Computed values

nickel ultraphosphate (NiP₄O₁₁) in P-1 was studied in r2SCAN+U, where its stiffness coefficient c44 equals 42.6 GPa, its stiffness coefficient c55 equals 41.7 GPa, its stiffness coefficient c66 equals 28.3 GPa, its stiffness coefficient c14 equals 1.6 GPa, its stiffness coefficient c15 equals 3.5 GPa and its stiffness coefficient c16 equals -4.5 GPa. ordered ZnAl₀.₇₅Ga₀.₂₅AsO in P1 was studied in GGA-PBEsol, where its B_0 equals 86 GPa.